Calculated properties

Crystal, Space group, Functional, Result
LiPdCu4, "Cmmm, orthorhombic", DFT-r2SCAN, cell volume V (Z = 2) 145.0 Å³
Mo3Se2S20, "P1, triclinic", r2SCAN+rVV10, cell volume V 1872 Å³; number of atoms in the cell 75
ZrNiIrSn, "F-43m, cubic", DFT-r2SCAN, cell volume V 264.8 Å³; number of atoms in the cell 16
Mo3VS3Se5, "P3m1, trigonal", rev-vdW-DF2, cell volume V (Z = 1) 230.8 Å³; volume per atom 19.23 Å³